Calculated properties

Crystal; Symmetry; System; Functional; Binding energy of one added N atom [eV]; Volume that one added N atom takes up [Å³]; Change of the cell's net moment with one N atom added [μB]
hexagonal Ga4LaSr; P6/mmm, no. 191; N interstitial defect; r²SCAN; 0.35; 4.3; 0.00